First-principles data

Task: estimate the r²SCAN result for B_i migration in YF3 (space group Pnma) (orthorhombic, q=-1, unpaired electrons: 2) (remark: In HSE06 the form with 0 unpaired electrons is 0.13 eV lower, and its own barrier is 1.29 eV).
Answer: (1 0 0) in-plane migration barrier 1.22 eV and upper bound to the energy barrier for migration in three dimensions 1.43 eV

Task: estimate the r²SCAN+rVV10 result for C13H12BrCl2NO5 (space group P-1).
Answer: E_above_hull 354 meV atom⁻¹, cohesive energy (E_coh) 4.71 eV/atom and ρ 1.87 g/cm3